{"formula": "tetragonal TiAg₈", "sg": "I4/mmm", "xc": "PBEsol", "volume of the conventional unit cell (18 atoms) [Å³]": 299.8, "volume per atom [Å³]": 16.66}
{"formula": "SnSi3O8", "sg": "P2/m", "xc": "PET-OMAD-S (machine-learned potential)", "volume of the conventional unit cell [Å³]": 106.4, "number of atoms in the cell": 12}
{"formula": "triclinic La₂BiS₅", "sg": "P-1", "xc": "r²SCAN+rVV10", "volume of the conventional unit cell [Å³]": 1990, "number of atoms in the cell": 80}
{"formula": "rhombohedral Ti₂VC₂", "sg": "R-3m", "xc": "r²SCAN", "volume of the conventional unit cell (hexagonal axes, 15 atoms) [Å³]": 170.7}
{"formula": "trigonal Y₂O₂Se", "sg": "P-3m1", "xc": "r²SCAN", "volume of the conventional unit cell (Z = 1) [Å³]": 86.55, "volume per atom [Å³]": 17.31}
{"formula": "monoclinic Ag₂MgSiO₄", "sg": "C2/m", "xc": "TM", "volume of the conventional unit cell (16 atoms) [Å³]": 178.8}
{"formula": "orthorhombic V₈NiPd", "sg": "Cmmm", "xc": "PBEsol", "volume of the conventional unit cell (Z = 2) [Å³]": 258.0, "volume per atom [Å³]": 12.90}
{"formula": "Y2InGaO6", "sg": "P-6m2", "xc": "MS2", "volume of the conventional unit cell [Å³]": 132.7, "number of atoms in the cell": 10}
{"formula": "ZnCdAs8", "sg": "P-1", "xc": "PBEsol", "volume of the conventional unit cell (10 atoms) [Å³]": 225.6, "volume per atom [Å³]": 22.56}
{"formula": "orthorhombic InGa₂AlSb₄", "sg": "Pmm2", "xc": "LDA", "volume of the conventional unit cell [Å³]": 237.8, "number of formula units Z": 1, "volume per atom [Å³]": 29.72}
{"formula": "orthorhombic Sr₂CoIrIn₄", "sg": "Amm2", "xc": "r²SCAN+rVV10", "volume of the conventional unit cell [Å³]": 374.4, "number of atoms in the cell": 16, "volume per atom [Å³]": 23.40}
{"formula": "trigonal In₂GaAlN₄", "sg": "P3m1", "xc": "MACE-MPA-0 (machine-learned potential)", "volume of the conventional unit cell [Å³]": 108.7, "number of formula units Z": 1}
{"formula": "tetragonal KNa₂Ag₂Cl₅", "sg": "I4/mmm", "xc": "r²SCAN", "volume of the conventional unit cell (20 atoms) [Å³]": 467.0}
{"formula": "orthorhombic H₂Si₂O₃", "sg": "Ccc2", "xc": "r²SCAN+D4", "volume of the conventional unit cell [Å³]": 366.8, "number of atoms in the cell": 28, "volume per atom [Å³]": 13.10}
{"formula": "tetragonal CuGa₅Se₈", "sg": "P-42m", "xc": "PBEsol", "volume of the conventional unit cell (Z = 1) [Å³]": 328.0}
{"formula": "tetragonal Au₅In₂Sn", "sg": "I4/mmm", "xc": "r²SCAN", "volume of the conventional unit cell [Å³]": 321.6, "number of atoms in the cell": 16, "volume per atom [Å³]": 20.10}
{"formula": "trigonal ordered Hg₀.₅Zn₀.₅S₀.₅Te₀.₅", "sg": "P3m1", "xc": "Stillinger-Weber (force field)", "volume of the conventional unit cell [Å³]": 106.5, "number of atoms in the cell": 4}
{"formula": "Pd6Si2Ge", "sg": "P-6", "xc": "SevenNet-0 (machine-learned potential)", "volume of the conventional unit cell (9 atoms) [Å³]": 134.3}
{"formula": "Ti2Ni21B6", "sg": "Fm-3m", "xc": "r²SCAN", "volume of the conventional unit cell (Z = 4) [Å³]": 1121}
{"formula": "tetragonal Ca₄Al₂N", "sg": "I4₁/amd", "xc": "r²SCAN", "volume of the conventional unit cell [Å³]": 669.2, "number of atoms in the cell": 28}
{"formula": "rhombohedral Ga₃AlN₃P", "sg": "R3m", "xc": "r²SCAN", "volume of the conventional unit cell (hexagonal axes) [Å³]": 316.5, "number of atoms in the cell": 24}
{"formula": "trigonal ordered CuSe₀.₂S₀.₈", "sg": "P-3m1", "xc": "r²SCAN+rVV10", "volume of the conventional unit cell (20 atoms) [Å³]": 342.4}
{"formula": "rhombohedral Sr₂CoIr", "sg": "R3m", "xc": "r²SCAN+rVV10", "volume of the conventional unit cell (hexagonal axes, Z = 3) [Å³]": 361.3}
{"formula": "trigonal SnMo₃Se₂Te₆", "sg": "P3m1", "xc": "rev-vdW-DF2", "volume of the conventional unit cell (Z = 1) [Å³]": 306.1}